Calculated properties

Task: estimate the DFT (PBEsol) result for a neutral tellurium-on-tin antisite defect (Te_Sn) in a sheet of SnSb2Te4 (28-atom cell).
Answer: separation of the outermost nuclei along the surface normal 11.12 Å, mean outward relaxation of the nearest neighbours around the defect 0.037 Å and largest host-atom relaxation distance 0.245 Å

Task: estimate the DFT (PBE) result for CsH2AsO4 [P21/m] (-0.5% uniaxial strain along [100]).
Answer: strain-induced change in total energy 0.138 meV atom⁻¹ and tension-positive uniaxial stress -0.324 GPa

Task: estimate the HSE (32% exact exchange) with Kumagai-Oba charge correction result for carbon in +2%-strained Al15Ga33N48.
Answer: ε(+/−) depth 0.318 eV and U parameter of the defect centre 0.921 eV

Task: estimate the r²SCAN+U result for orthorhombic MnNiMg5O8 [Immm].
Answer: site magnetic moment (max.) 2.85 μ_B, spontaneous magnetization 0.41 T, magnitude of the spin polarisation P at the Fermi energy 94 % and energy gain of the FM state over the most stable alternative spin configuration 35.1 meV per magnetic atom

Task: estimate the DFT (r2SCAN) result for orthorhombic Pd2LiNa [Imm2].
Answer: formation enthalpy -0.2 eV atom⁻¹

Task: estimate the r²SCAN, quasi-harmonic to first order result for tetragonal OsThBN [P4/nmm].
Answer: mean linear thermal expansion coefficient at room temperature from r2SCAN 6.2 ppm/K, r2SCAN average linear TEC in the range 300–1000 K 7.0 ppm/K, r2SCAN-calculated mean Grüneisen constant at room temperature 1.78, thermal pressure coefficient αK_T at room temperature calculated with r²SCAN 4.33 MPa/K, r2SCAN a-axis CTE at room temperature 6.4 ppm/K and coefficient of thermal expansion αb in the b direction at room temperature calculated with r2SCAN 6.4 ppm/K

Q: What does r²SCAN+rVV10 give for PbHgF4 [P4/mmm]?
A: The volume per atom is 15 Å³/atom.

Q: What does DFT (r2SCAN) give for hexagonal NiYAs [P63/mmc]?
A: The rigidity modulus is 56 GPa and the Young's modulus of elasticity is 144 GPa.

Task: estimate the HSE06, on the structure from r²SCAN+rVV10, of the electrons alone, at long wavelengths result for tetragonal Sn2NaCl5 [I4/mcm].
Answer: HSE06 birefringence 0.257 and index of refraction calculated with HSE06 2.035

Task: estimate the DFT (r2SCAN) result for orthorhombic TiGeO4 [Cmmm].
Answer: high-frequency dielectric constant 5.38, lowest optical phonon frequency ω_opt(Γ) 118 cm⁻¹, max. Gamma-point phonon frequency (incl. LO/TO splitting) 826 cm⁻¹ and mean wavenumber of the polar vibrational modes 150 cm⁻¹

Task: estimate the MACE-MPA-0 (machine-learned potential) result for hexagonal Ru3Cu [P-6m2].
Answer: elastic stiffness constant C44 96.91 GPa, Poisson's ratio (Hill) 0.292, longitudinal wave velocity of the polycrystalline aggregate 6.111 km/s, shear sound speed (polycrystalline) 3.312 km/s and Debye temperature (elastic) 461.6 K

Task: estimate the DFT (PBEsol) result for rhombohedral TiTa2B6 [R-3m].
Answer: longitudinal wave velocity of the polycrystalline aggregate 7.987 km/s, shear sound speed (polycrystalline) 4.994 km/s and Debye temperature (elastic) 792.8 K